First-principles data

| Compound | Symmetry | Theory | Remark | Result |
|---|---|---|---|---|
| ZnIn2SeS3 | P1 | r²SCAN+rVV10 and r²SCAN | signs depend on the cell's orientation | piezoelectric constant e31 -0.02 C m⁻²; piezoelectric constant e32 0.06 C m⁻²; piezoelectric constant e33 0.02 C m⁻²; piezoelectric constant e34 -0.02 C m⁻²; piezoelectric constant e35 -0.02 C m⁻²; piezoelectric constant e36 0.32 C m⁻² |
| La4O4Se3 | Amm2 | r²SCAN | signs depend on the cell's orientation | piezoelectric constant e15 1.47 C m⁻²; piezoelectric constant e24 -0.01 C m⁻²; piezoelectric constant e31 0.23 C m⁻²; piezoelectric constant e32 -0.04 C m⁻²; piezoelectric constant e33 0.04 C m⁻² |
| ordered Hg0.5Zn0.5S | P-4m2 | r²SCAN | signs depend on the cell's orientation | piezoelectric constant e15 -0.65 C m⁻²; piezoelectric constant e31 -0.28 C m⁻² |
| LaP2 | Cc | r²SCAN | signs depend on the cell's orientation | piezoelectric constant e11 0.08 C m⁻²; piezoelectric constant e12 -0.11 C m⁻²; piezoelectric constant e13 -0.07 C m⁻²; piezoelectric constant e15 -0.07 C m⁻²; piezoelectric constant e24 0.21 C m⁻²; piezoelectric constant e26 0.02 C m⁻² |
| CuZrTiO5 | P2_12_12_1 | r²SCAN and HSE06 | signs depend on the cell's orientation | piezoelectric constant e14 0.22 C m⁻²; piezoelectric constant e25 -0.09 C m⁻²; piezoelectric constant e36 0.00 C m⁻² |
| La3GaO6 | Cmc2_1 | r²SCAN | signs depend on the cell's orientation | piezoelectric constant e15 0.20 C m⁻²; piezoelectric constant e24 0.09 C m⁻²; piezoelectric constant e31 -0.22 C m⁻²; piezoelectric constant e32 -0.38 C m⁻²; piezoelectric constant e33 -0.06 C m⁻² |